formula; symmetry; system; functional; remark; result; lab value
A15 V3Sb; Pm-3n; -; PBEsol+DMFT at 600 K with a fixed double counting, paramagnetic; -; "paramagnetic DMFT band gap 0.0 eV; DMFT mass enhancement 1.29; DMFT-calculated electronic heat capacity coefficient per f.u. 5.6 mJ/(mol K²); equal-time local moment from DMFT 1.905 μB; DMFT local moment m_loc on long timescales 0.14 μB"; band gap = 0 eV (A15, a metal, no gap)
L10 FeNi; -; +1.5% axial strain in the [100] direction; EAM (force field); -; frequency of the lowest Γ-point optical mode (negative values denote imaginary frequencies) 387.6 cm-1; -
hexagonal AuHf4C3; P63/mmc; -; r²SCAN; metallic, and in good metals electrons carry most of the heat; "K/μ 1.94; longitudinal wave speed c_L 4.91 km s⁻¹; shear-wave speed c_s 2.71 km s⁻¹; average sound velocity 3.02 km s⁻¹; Debye temp. 370 K; theoretical minimum κ_L 0.97 W/(m K)"; -
Pd6SbTe2; I4mm; at 2.5 GPa; PBEsol; -; mean atomic volume 18.2 Å³/atom; -
orthorhombic indium oxychloride; Pmmn; electrons as charge carriers; HSE06+SOC; -; "(PF/τ)_max (300 K) 2.4 ×10¹⁰ W/(m K² s); (PF/τ)_max (600 K) 6.7 ×10¹⁰ W/(m K² s); (PF/τ)_max (900 K) 12 ×10¹⁰ W/(m K² s)"; -
F-43m GaAs(110) with a F-43m TiPtGe(110) overlayer; -; -; r2SCAN+rVV10; -; "work of interfacial separation 2.48 J/m^2; closest atomic contact across the interface 2.50 Å; dipole-induced potential shift at the interface 0.395 eV"; -
Cmcm AgCuS(010) with an Ibam SiSe2(110) overlayer; -; -; r2SCAN+rVV10; -; "work of interfacial separation 0.15 J/m^2; closest atomic contact across the interface 2.44 Å; dipole-induced potential shift at the interface -0.76 eV"; -
rhombohedral AuBa2P; R-3m; -; PET-MAD-S 1.6+D3(BJ) (machine-learned potential); -; frequency of the lowest Γ-point optical mode (negative values denote imaginary frequencies) 57.82 cm-1; -